Calculated properties

At the r2SCAN+U+rVV10 level, V2I3Br (C2/m) shows an energy above the hull (EAH) of 12 meV per atom, a ρ_calc of 4.98 g/cm^3 and a formation energy E_f calculated with spin–orbit coupling (SOC) of -0.856 eV/atom. At the HSE06 level, RhPt2Sn (P4/mmm, No. 123) shows an atomic volume of 15.7 A^3/atom. At the r²SCAN level, W2MoSi (Ama2, No. 40) shows an atomic volume of 14.7 A^3/atom. According to r²SCAN, RbCrSe2 (R3m, No. 160) has an average phonon frequency of the Rb atoms of 84 cm-1, an average phonon frequency of the Cr atoms of 210 cm-1 and an average phonon frequency of the Se atoms of 143 cm-1.